DFT results

Task: estimate the r2SCAN+rVV10 result for Cs2LiLuCl6 (space group Fm-3m).
Answer: εp of occupied Cs states -5.68 eV

Task: estimate the r²SCAN result for Cs2ZrF6 (space group P-3m1).
Answer: εp of occupied Cs states -3.82 eV and gap in the density of states above the Cs p band 1.25 eV

Q: What does r2SCAN+rVV10 give for ordered Cs0.5Li0.5Cl (space group C2/c)?
A: The εp of occupied Cs states is -5.92 eV and the energy gap from the top of the Cs p band up to the bottom of the Cl p band is 4.24 eV.

Task: estimate the r2SCAN+rVV10 result for CLYC (Cs2LiYCl6).
Answer: εp of occupied Cs states -5.73 eV

Task: estimate the r²SCAN result for Cs2GeF6 (space group Fm-3m).
Answer: εp of occupied Cs states -3.83 eV and gap in the density of states above the Cs p band 0.20 eV

Q: What does r²SCAN give for Cs2HfF6 (space group Fm-3m)?
A: The εp of occupied Cs states is -3.90 eV.